Calculated properties

| Compound | Symmetry | System | Theory | Work function [eV] |
|---|---|---|---|---|
| NdCu2Ge2 | I4/mmm | (116) surface | r²SCAN | 3.9 |
| Zr₅Tl₄C₄ | P3̄m1 | (0001) surface plane | r²SCAN | 3.8 |
| BaSr₂BiF₄ | P4/mmm | (102) surface plane | r²SCAN | 2.7 |
| Y₄NiRh₂Pd | R3̄m | (011̄5) surface plane, treated as non-magnetic | PBEsol | 3.2 |
| RhSbAs | P21/c | (100) surface | r²SCAN | 4.9 |
| Hf₂RhAl₃ | R3̄m | (101̄1) surface plane, top layer RhAl₂, then Hf | r²SCAN | 4.5 |
| Cu7Au | P4/mmm | (112) surface | r2SCAN+rVV10 | 5.0 |
| ordered YCuGe₀.₅Sn₀.₅ | P3m1 | (112̄0) surface plane, thickness t = 6.5 Å | HISS | 4.2 |
| ScZr₂Al | I4/mmm | (112) surface plane | r²SCAN | 4.0 |
| Ca2Pd2Si | Fdd2 | (100) surface, ending in half a plane of Si over Ca | r²SCAN | 3.4 |
| Ti₃Mn₂In | P4/mmm | (101) surface plane, top layer half a layer of TiIn, then Ti | r²SCAN | 3.9 |
| Y2RuIr3 | R-3m | (01-12) surface | r²SCAN | 3.7 |
| Sc2SbSe | Pmmn | (001) surface | r2SCAN+rVV10 | 3.7 |
| Ba₄RhAuZn₂ | P6̄m2 | (0001) surface plane, top layer Ba, then RhZn | r2SCAN+rVV10 | 2.5 |
| Ta2SiC | P63/mmc | (10-10) surface | r²SCAN | 4.0 |